- ZrAl7 (Fm-3m): r2SCAN mean atomic volume 16.8 Å³/atom
- KMg<sub>4</sub>Sb<sub>3</sub> (No. 166), +2% biaxial strain in the (0001) plane: HSE06 lowest zone-center optical phonon frequency (negative if imaginary) 48.35 1/cm
- Y<sub>5</sub>Ru (No. 12): r2SCAN EFG V<sub>zz</sub> (Ru) -5.66 ×10²¹ V/m², (V<sub>xx</sub> − V<sub>yy</sub>)/V<sub>zz</sub> at the Ru site 0.50, magnitude of C<sub>Q</sub>(Ru) 62.9 MHz, frequency of the uppermost Ru NQR line 18.1 MHz
- CaSiF6·2H2O (P21/c): r2SCAN shear modulus G 23.0 GPa, Young's modulus 58.8 GPa, Poisson's coefficient ν 0.28, ρ<sub>calc</sub> 2.70 g/cm^3, bulk modulus under hydrostatic loading 43.8 GPa, universal elastic anisotropy (A<sub>U</sub>) 0.27
- Pb<sub>2</sub>MgPuO<sub>6</sub> (No. 14): r²SCAN+U E above hull 136 meV atom⁻¹, ρ<sub>calc</sub> 9.19 g/cm^3
- Cr<sub>6</sub>IrRh (No. 200): r2SCAN ΔH<sub>f</sub> 0.23 eV atom⁻¹
- Hg<sub>2</sub>TcCl<sub>8</sub> (No. 12): r²SCAN+rVV10 hole effective mass at 2° from [10−1] 6.5 mₑ, b-axis hole mass m<sub>h</sub>,b 7.5 mₑ, m<sub>h</sub> at 30° to the (001) plane normal 32 mₑ
- wurtz-stannite Cu<sub>2</sub>CdSiS<sub>4</sub>: r2SCAN high-frequency dielectric constant ε<sub>∞</sub> (r2SCAN) 6.75
- VNiPd<sub>4</sub> (No. 12): r2SCAN mean atomic volume 14.1 Å³/atom
- SrFeRuO6 (P312): HSE06 ε<sub>∞</sub> 6.57, real part of the refractive index 2.56, birefringence magnitude 0.976, normal-incidence reflectivity from ε<sub>∞</sub> 0.192, electronic contribution to the polarizability 18.3 Å³ per formula unit
- MgGa<sub>2</sub>SnN<sub>4</sub> (No. 121), at 600 K: r2SCAN lattice thermal conductivity κ<sub>L</sub> of an individual 100 nm crystallite along the a axis 14 W m⁻¹ K⁻¹, lattice contribution to the thermal conductivity along b within one grain of size 100 nm 14 W m⁻¹ K⁻¹, lattice thermal conductivity along the c axis within a single 100 nm grain 13 W m⁻¹ K⁻¹
- V<sub>2</sub>CrIr<sub>9</sub> (No. 123): r2SCAN on-site magnetic moment m_V 0.27 μB, on-site magnetic moment m_Cr 2.42 μB
- stannite Cu₂HgSnTe₄: r²SCAN+rVV10 average linear coefficient of thermal expansion (CTE) at 100 K 6.4 ppm/°C, average linear coefficient of thermal expansion (CTE) at 200 K 8.8 ppm/°C, average linear coefficient of thermal expansion (CTE) at 300 K 9.4 ppm/°C, average linear coefficient of thermal expansion (CTE) at 400 K 9.6 ppm/°C, average linear coefficient of thermal expansion (CTE) at 500 K 9.8 ppm/°C, average linear coefficient of thermal expansion (CTE) at 700 K 9.9 ppm/°C
- In<sub>6</sub>NP<sub>4</sub>As (No. 146): LDA (remark: doubtful: it includes the strain energy of another functional's geometry) ΔH<sub>f</sub> -0.15 eV atom⁻¹
- ZnO (No. 186): HSE06 calculated direct gap E<sub>g</sub>^dir 2.44 eV, calculated band gap including spin-orbit coupling 2.42 eV [experimental value: ZnO (adamantine, P63mc): band gap = 3.3 eV (300 K); ZnO (wurtzite, P63mc): band gap = 3.37 eV]
- Co6GaSn (P4/mmm), (111) surface: r2SCAN γ<sub>surf</sub> 1.77 J/m2
- K3SiF7 (P4/mbm): r2SCAN Frohlich constant for electrons 5.91, mean LO phonon frequency ω<sub>LO</sub> 35 meV
- Zr2TcRu (Fm-3m): r2SCAN Fermi-level DOS projected onto Zr 4d orbitals (per eV per Zr atom) 0.27, Fermi-level DOS projected onto Tc 4d orbitals (per eV per Tc atom) 0.38, Fermi-level DOS projected onto Ru 4d orbitals (per eV per Ru atom) 0.28
- MgZr<sub>6</sub>Al (No. 65), P4/mmm order: PET-OMAD-S (machine-learned potential) mean atomic volume 21.0 Å³/atom
- Ti<sub>2</sub>V<sub>3</sub>Mn (No. 166): r2SCAN bulk modulus B<sub>0</sub> 178 GPa
- NbVNi (No. 74): r²SCAN with spin–orbit coupling spin part of the magnetisation 0.23 T
- Cr<sub>2</sub>IrB<sub>2</sub> (No. 63): r2SCAN ΔH<sub>f</sub> -0.37 eV atom⁻¹
- Pd5RhTe12 (C2/m): r²SCAN+rVV10 ⟨q<sub>Bader</sub>⟩(Pd) -0.16 e, ⟨q<sub>Bader</sub>⟩(Rh) -0.20 e, ⟨q<sub>Bader</sub>⟩(Te) 0.08 e
- Al10Ge2O19 (Cmc21), F substituting for O (site 15 of 15), 1 in 38: HSE06 calculated width of the largest electronic gap close to E<sub>F</sub> 2.086 eV, calculated HOMO-LUMO gap 1.545 eV, net μ<sub>spin</sub> per cell 1 μB, largest on-site spin moment 0.190 μB
- Cu<sub>2</sub>HgSiSeTe<sub>3</sub> (No. 8), -2.4% uniaxial strain along [100]: PBEsol lowest zone-center optical phonon frequency (negative if imaginary) 34.48 1/cm
- Cs<sub>4</sub>Rb<sub>2</sub>ZnCoO<sub>5</sub> (No. 8): r²SCAN+U electron density-of-states effective mass 0.44 mₑ, effective density of states in the conduction band at 300 K 7.4e+18 cm⁻³, energy separation to the next conduction band of the same spin 0.76 eV, hole DOS mass m<sub>dh</sub> 22 mₑ, N<sub>v</sub> at 300 K 2.5e+21 cm⁻³, energy separation to the next valence band of the same spin 0.13 eV
- Pb<sub>3</sub>Bi<sub>2</sub>Po<sub>2</sub>S<sub>4</sub> (No. 166): HSE06 calculated direct gap E<sub>g</sub>^dir 0.66 eV
- KBrF<sub>6</sub> (No. 166): r2SCAN mean atomic volume 15.1 Å³/atom
- amorphous La–Lu–O–N (32.1 at.% La, 9.6 at.% Lu, 50.2 at.% O and 8.2 at.% N): r²SCAN+rVV10 (remark: a learned potential made the glass) average Born effective charge of La 4.00 e, average Born effective charge of Lu 3.40 e, average Born effective charge of N -3.30 e, average Born effective charge of O -2.67 e
- NiTiTe2 (Pmna): r²SCAN+rVV10 net magnetization 0.00 Bohr magnetons per atom
- ZnBeTe<sub>2</sub> (No. 8): r²SCAN+rVV10 Pugh's ratio B/G 1.73, longitudinal sound velocity 4.28 km/s, transverse sound velocity 2.44 km/s, Debye sound velocity v<sub>D</sub> 2.72 km/s, Debye temperature (Θ<sub>D</sub>) 276 K, κ<sub>min</sub> 0.59 W m⁻¹ K⁻¹
- Ga6Al7 (C2/m): r2SCAN N(E<sub>F</sub>) 0.39 per eV per atom